First-principles data

formula & space group & system & theory & remark & result \\
\hline
BF4Li & P3121 & - & DFT (r2SCAN) & - & calculated minimum vertical gap between the valence and conduction bands 9.45 eV \\
Hf2AlN & R-3m & - & SevenNet-0 (machine-learned potential) & - & compression modulus 154 GPa \\
HfRh2Sb2Zr & R3m & - & r2SCAN shifted to the HSE06 gap & - & refractive index n (λ → ∞) 3.74; optical dielectric constant 14.0; RI at 589 nm 4.46; long-wavelength refractive-index anisotropy 0.000; refractive-index anisotropy at 589 nm 0.002; absorption threshold for vertical transitions at α = 1 μm⁻¹ 2.43 eV \\
Ba2PdZn6 & P-3m1 & - & DFT (r2SCAN) & - & width of the photon-energy range with hyperbolic dispersion 0.00 eV; average interband contribution to Im(ε) in the 800–2500 nm range 36 \\
MgAl2SiN4 & Pmn21 & - & a fit to the RPA's screening (on r2SCAN's bands) & - & reciprocal screening length 1.39 Å⁻¹ \\
Mg2O5Y2 & P-1 & without spin polarization & r2SCAN+U & - & calculated minimum vertical gap between the valence and conduction bands 4.31 eV \\
AlO6ScZn3 & R3m & under biaxial strain of -0.75% in the (11-20) plane & SevenNet-0 (machine-learned potential) & - & volume per atom 11.6 Å3/atom \\
mertieite (Pd8Sb3) & - & - & DFT (r2SCAN) & - & magnetization M 0.00 μ_B/atom \\
FeN2W & P63/mmc & - & DFT (r2SCAN) & - & enthalpy of formation -0.40 eV/atom \\
AuPd6Sc & P4/mmm & - & DFT (r2SCAN) & - & enthalpy of formation -0.47 eV/atom \\
Ba2BiPaS6 & C2/m & - & r2SCAN shifted to the HSE06 gap with spin–orbit coupling & - & refractive index n (λ → ∞) 2.68; optical dielectric constant 7.18; RI at 589 nm 3.06; long-wavelength refractive-index anisotropy 0.047; refractive-index anisotropy at 589 nm 0.032; absorption threshold for vertical transitions at α = 1 μm⁻¹ 2.40 eV \\
Ni2Sc6Sn & Immm & - & DFT (r2SCAN) & - & enthalpy of formation -0.45 eV/atom \\
AlSnSbO6 & P-31c & O vacancy & DD-RSH-CAM & further charges may be stable & (1+/2+) level relative to the valence band maximum 3.42 eV; (1+/2+) level's depth below the conduction band minimum 1.56 eV; (0/1+) level relative to the valence band maximum 3.52 eV; (0/1+) level's depth below the conduction band minimum 1.46 eV \\
BaCu2S4Si & I222 & - & DFT (r2SCAN) & - & per-atom electron population of the occupied Ba(5p) states 6.0; DOS-weighted average of E − E_VBM over occupied Ba 5p states -13.43 eV; per-atom electron population of the occupied Cu(3d) states 9.8; DOS-weighted average of E − E_VBM over occupied Cu 3d states -2.12 eV; per-atom electron population of the occupied Si(3p) states 2.2; per-atom electron population of the occupied S(3p) states 4.9 \\
Cl5Cs2Tl & Pnma & - & r2SCAN+rVV10 & has imaginary modes; without LO-TO splitting & highest phonon wavenumber at q = 0 (without LO–TO splitting) 276 cm⁻¹ \\
stannite Cu2ZnGeS4 & I-42m & Ge vacancy, in the growth that favours it most & r2SCAN with HSE06 band edges & - & formation energy (charge +2, Fermi level at VBM) 3.30 eV; formation energy (charge +1, Fermi level at VBM) 3.73 eV; formation energy (charge -2, Fermi level at VBM) 5.24 eV; formation energy (charge -3, Fermi level at VBM) 6.79 eV; formation energy (charge -4, Fermi level at VBM) 8.88 eV \\